DFT results

We ran HSE06 hybrid DFT on Ra2PCl [R-3m] and found that its theoretical electronic band gap is 1.89 eV. When In2PaNbO8 [Cmmm] is calculated with r2SCAN meta-GGA, the mean In Bader volume is 11.7 Å3, the mean Pa Bader volume is 15.9 Å3, the mean Nb Bader volume is 9.1 Å3 and the mean O Bader volume is 13.8 Å3. We ran r2SCAN + spin-orbit coupling on the cadmium zinc selenide CdZnSe<sub>2</sub> [P-4m2] and found that its 900 K conductivity-to-relaxation-time ratio (undoped) is 0.0022 ×10¹⁸ per Ω m s. When the calcium magnesium fluoride CaMgF<sub>4</sub> [C2/c] is calculated with r2SCAN meta-GGA, the conduction-band effective mass is 0.58 m₀. When the yttrium magnesium chromium sulfide YMg<sub>2</sub>Cr<sub>3</sub>S<sub>8</sub> [R-3m] is calculated with r2SCAN meta-GGA, the G is 31.2 GPa, the Young's modulus of elasticity is 82.6 GPa, the lateral contraction ratio ν is 0.32, the ρ<sub>calc</sub> is 3.23 g/cm3, the hydrostatic bulk modulus is 77.7 GPa and the universal anisotropic index is 0.72. We ran r2SCAN meta-GGA on a (01-12)-oriented surface of ScAlCO [R-3m] (outermost layer Al, subsurface O) and found that its surface energy σ is 1.61 J/m2. When a (001)-oriented surface of orthorhombic perovskite lanthanum indate (outermost layer O, subsurface 2 O and La) is calculated with r2SCAN meta-GGA, the surface relaxation Δz of the outer O atoms (relative to the slab center, outward positive) is -1.52 Å. We ran r2SCAN + spin-orbit coupling on NbRuP [Pnma] (remark: The undoped crystal's own electrons and holes change the coefficient by 10 μV/K or more up to 10²¹ per cm³ at 300 K, up to 10²¹ at 600 K and up to 10²¹ at 900 K, and the second set's often at heavier doping and lower temperature too. Those values, of which some even have their sign reversed, hang on the overlap, and on giving electrons and holes the same relaxation time. r2SCAN can close a real gap. HSE06 gives these bands no gap) and found that its thermoelectric power of the undoped crystal at 300 K with density-of-states scattering is -10 μV/K, its thermoelectric power of the undoped crystal at 600 K with density-of-states scattering is -8 μV/K and its thermoelectric power of the undoped crystal at 900 K with density-of-states scattering is -5 μV/K.